Calculated properties

crystal & symmetry & method & remark & result \\
\hline
AgRhS$_{2}$ & R$\bar{3}$m, no. 166 & DFT (LDA) & - & unit cell volume (hexagonal axes, Z = 3) 220.1 Å³ \\
Nb$_{2}$AlSb$_{3}$ & P$\bar{4}$m2, no. 115 & DFT-r2SCAN & - & unit cell volume 122.9 Å³; number of formula units Z 1 \\
MgZrZn & P4/nmm, no. 129 & BLYP & - & unit cell volume 121.6 Å³; number of formula units Z 2 \\
ordered Hg$_{0.25}$Zn$_{0.75}$Sb$_{2}$ & P2$_{1}$, no. 4 & DFT-r2SCAN & - & unit cell volume 773.5 Å³; number of atoms in the cell 24; volume per atom 32.23 Å³ \\
rhombohedral ErOF & - & r2SCAN+D3(BJ) & - & unit cell volume (hexagonal axes, Z = 6) 230.7 Å³ \\
PF$_{3}$ & P2$_{1}$3, no. 198 & optB86b-vdW & - & unit cell volume (16 atoms) 291.5 Å³; volume per atom 18.22 Å³ \\
Ba$_{2}$MnCoO$_{6}$ & P$\bar{3}$m1, no. 164 & DFT-PBEsol & doubtful & unit cell volume (10 atoms) 128.3 Å³ \\
HfMo$_{2}$Cr & P2/m, no. 10 & DFT-PBE & - & unit cell volume (4 atoms) 64.35 Å³; volume per atom 16.09 Å³ \\
B20 PdAl & - & vdW-DF-cx & - & unit cell volume (Z = 4) 114.9 Å³ \\
AlCdPt2In2 & P-4m2 & DFT-PBEsol & - & unit cell volume (6 atoms) 122.1 Å³ \\
RbNa$_{2}$LaI$_{6}$ & R3, no. 146 & WC & - & unit cell volume (hexagonal axes, Z = 3) 1284 Å³; volume per atom 42.80 Å³ \\
Zn$_{4}$BiTeSBr & I$\bar{4}$m2, no. 119 & DFT-r2SCAN & - & unit cell volume 373.2 Å³; number of formula units Z 2; volume per atom 23.32 Å³ \\